Computed values

| Crystal | Symmetry | Theory | Result |
|---|---|---|---|
| hexagonal Ti3Al | P6_3/mmc | WC | unit cell volume (Z = 2) 129.7 Å³; volume per atom 16.21 Å³ |
| monoclinic BaPd2S4 | P2_1/m | r²SCAN | cell volume (Z = 2) 313.9 Å³ |
| orthorhombic W2IrNi | Pmmm | WC | conventional cell volume (Z = 1) 56.07 Å³ |
| HfZrTiTeS5 | P1 | rVV10 | volume of the unit cell (Z = 1) 213.6 Å³; volume per atom 23.73 Å³ |
| AgTeS | P2/m | r²SCAN | unit cell volume 152.4 Å³; number of atoms in the cell 6 |
| monoclinic NiTe5 | P2/m | PET-OMat-S (machine-learned potential) | unit cell volume 175.1 Å³; number of formula units Z 1 |
| WNiRu3 | Cm | vdW-DF3-opt1 | unit-cell volume (10 atoms) 133.9 Å³ |
| In3GaN4 | P3m1 | PBEsol | unit cell volume 115.7 Å³; number of atoms in the cell 8; volume per atom 14.47 Å³ |
| rhombohedral Mg4PdZn2 | R-3m | PET-OMat-S (machine-learned potential) | unit cell volume (hexagonal axes, Z = 3) 398.9 Å³; volume per atom 18.99 Å³ |
| tetragonal Pr2O2Te | I4/mmm | r²SCAN | unit cell volume 219.4 Å³; number of atoms in the cell 10; volume per atom 21.94 Å³ |
| tetragonal MgPd6Sn | P4/mmm | r²SCAN | volume of the conventional unit cell (Z = 1) 125.0 Å³ |
| MgTaNi2 | Fm-3m | PBEsol | conventional cell volume (Z = 4) 218.1 Å³ |
| tetragonal MgNi2Ga | P4_2/mmc | SOGGA | cell volume V (Z = 4) 200.9 Å³; volume per atom 12.56 Å³ |
| PbB6O10 | C2/c | HSE06 | cell volume (Z = 4) 804.4 Å³ |
| tetragonal W4Tc | I4/m | PBE | unit-cell volume (10 atoms) 158.3 Å³ |
| HfZrSiP | R3m | r²SCAN | unit-cell volume (hexagonal axes) 229.8 Å³; number of atoms in the cell 12 |
| CaAu3Al2 | P6/mmm | optB86b-vdW | volume of the unit cell (6 atoms) 117.0 Å³ |
| LaCuOS | P4/nmm | HSE06 | unit cell volume 135.9 Å³; number of atoms in the cell 8 |
| orthorhombic Nb4Cu | Fmmm | vdW-DF2 | unit cell volume (Z = 4) 362.9 Å³ |
| rhombohedral Rb2Ba2V3F12 | R-3m | r2SCAN+U | unit cell volume (hexagonal axes) 887.5 Å³; number of atoms in the cell 57 |
| rhombohedral In2O3 | R3m | PBEsol | conventional cell volume (hexagonal axes) 201.9 Å³; number of atoms in the cell 15 |
| orthorhombic In4PAs3 | Cmm2 | PET-OMAD-S+D3(BJ) (machine-learned potential) | cell volume V 853.2 Å³; number of formula units Z 4 |
| orthorhombic HfCl3 | Pmmn | r2SCAN+rVV10 | unit cell volume 411.7 Å³; number of atoms in the cell 16 |
| monoclinic Rb2RuCl4F2 | C2/m | r2SCAN+rVV10 | unit cell volume (Z = 2) 437.9 Å³ |